{"compound": "Zn(NO₃)₂·2H₂O", "space_group": "P2₁/c", "method": "r²SCAN+rVV10", "E_above_hull [meV/atom]": 0.0, "E_coh per atom [eV per atom]": 3.73, "crystal density [g/cc]": 2.70}
{"compound": "AgPd₂AuF₈ (silver palladium gold fluoride)", "space_group": "P1̄", "method": "r²SCAN+rVV10", "E_above_hull [meV/atom]": 106, "E_coh per atom [eV per atom]": 3.17, "crystal density [g/cc]": 6.71, "formation energy with SOC [eV per atom]": -1.262}